Computed values

[HSE06] Sr2MgWO6 [I4/m]: N_v*K* (electrons, HSE06) = 4.1, smallest principal electron effective mass (HSE06) = 0.94 m_0, HSE06 electron effective mass along the heaviest direction = 1.88 m_0, minimum same-k energy spacing from the lowest conduction band to the next near the conduction band minimum in HSE06 = 0.03 eV, assured HSE06 conduction-band complexity factor = 1.6, assured electron density-of-states effective mass (HSE06) = 2.64 m_0